| Formula | Symmetry | Functional | Remark | Result |
|---|---|---|---|---|
| rock-salt GeSe | - | PET-MAD-S 1.6 (machine-learned potential) | - | conventional cell volume (8 atoms) 179.2 Å³ |
| rock-salt ZnO | - | LDA | - | conventional cell volume 75.44 Å³; number of formula units Z 4 |
| monoclinic Co1 Mg6 Ni2 | P2, No. 3 | GGA-PBEsol | - | conventional cell volume (18 atoms) 299.1 Å³ |
| tetragonal Au1 Cu1 Zn4 | P4/mmm, No. 123 | r²SCAN | - | conventional cell volume (6 atoms) 84.14 Å³ |
| SrCu2GeS3Se | P1 | MS0 | - | conventional cell volume 177.2 Å³; number of atoms in the cell 8 |
| Cs3Rb5Te4 | Pm | r²SCAN | - | conventional cell volume 594.8 Å³; number of formula units Z 1 |
| ZrI2 | Pmn21 | r2SCAN+rVV10 | - | conventional cell volume (12 atoms) 386.0 Å³ |
| β-Hg | - | PET-OMAD-S (machine-learned potential) | doubtful: it relaxed to a cell whose proportions differ from the given one's by over 8% | conventional cell volume (2 atoms) 47.52 Å³ |
| orthorhombic N2 Sc1 Zr2 | Immm, No. 71 | r²SCAN | - | conventional cell volume (10 atoms) 145.2 Å³ |
| monoclinic Ba2 Li1 Mg4 O24 P4 Tl1 W2 | C2, No. 5 | r²SCAN | - | conventional cell volume 950.8 Å³; number of formula units Z 2 |
| cubic Bi2 O3 | Fd3̄m, No. 227 | r2SCAN+rVV10 | - | conventional cell volume 1402 Å³; number of atoms in the cell 80 |
| LaOI | P4/nmm | r²SCAN | - | conventional cell volume (Z = 2) 165.7 Å³; volume per atom 27.61 Å³ |